r2SCAN+rVV10 run on monoclinic Na2TiCrSe4 (space group P2/m, #10) finished: cell volume V (8 atoms) = 166.8 Å³
PET-OMat-S (machine-learned potential) run on K2NiF4-type Sr2SnO4 (space group I4/mmm, #139) finished: cell volume (14 atoms) = 215.2 Å³
PET-OMat-S (machine-learned potential) run on tetragonal InAu5Al (space group P4/mmm, #123) finished: conventional cell volume = 132.1 Å³, number of atoms in the cell = 7
DFT (r2SCAN) run on monoclinic CsKSn2 (space group C2/c, #15) finished: unit cell volume = 1455 Å³, number of formula units Z = 8
DFT-PBE run on orthorhombic K2S3 (space group Cmc21, #36) finished: volume of the unit cell (Z = 4) = 569.4 Å³
r2SCAN+rVV10 run on orthorhombic V2Au3P3 (space group Pmmn, #59) finished: cell volume V = 485.4 Å³, number of atoms in the cell = 32
DFT (r2SCAN) run on SnS (space group I4/mmm) finished: unit cell volume (Z = 4) = 219.7 Å³
r2SCAN+rVV10 run on trigonal BaMgO2 (space group P3121, #152) finished: unit-cell volume (12 atoms) = 201.6 Å³